Simulation summary

compound & space group & method & remark & result \\
\hline
Gd3AsS2 & P-3m1 & r²SCAN & - & equilibrium crystal shape (ECS) elongation 1; flatness of the minimum-surface-energy crystal shape 1.01; Wulff area fraction of the main facet family 100 %; area-weighted mean surface energy from the Wulff construction 0.71 J m⁻²; E$_{form}$ (5 nm NP) -1.956 eV atom⁻¹; equilibrium morphology sphericity 0.81 \\
YVO3 & Pnma & r²SCAN & - & equilibrium crystal shape (ECS) elongation 1.04; flatness of the minimum-surface-energy crystal shape 1.06; area-weighted mean surface energy from the Wulff construction 1.52 J m⁻²; E$_{form}$ (5 nm NP) -3.165 eV atom⁻¹; equilibrium morphology sphericity 0.929 \\
intermetallic SrPtIn$_{4}$ & No. 63 & r2SCAN+rVV10 & - & equilibrium crystal shape (ECS) elongation 1.03; flatness of the minimum-surface-energy crystal shape 1; Wulff area fraction of the main facet family 31 %; area-weighted mean surface energy from the Wulff construction 0.973 J m⁻²; E$_{form}$ (5 nm NP) -0.432 eV atom⁻¹; equilibrium morphology sphericity 0.96 \\
barium tantalum oxide (Ba$_{3}$Ta$_{5}$O$_{15}$) & No. 127 & r²SCAN & with most of the surface rearranged & equilibrium crystal shape (ECS) elongation 1; flatness of the minimum-surface-energy crystal shape 1.2; area-weighted mean surface energy from the Wulff construction 1.14 J m⁻²; E$_{form}$ (5 nm NP) -3.135 eV atom⁻¹; equilibrium morphology sphericity 0.91 \\